First-principles data

monoclinic Al₂W₂O₇ (space group C2/m), at 10 GPa by optB88-vdW => electronic DOS in a window of about ±0.4 eV centered on the Fermi energy 0.088 states/eV per atom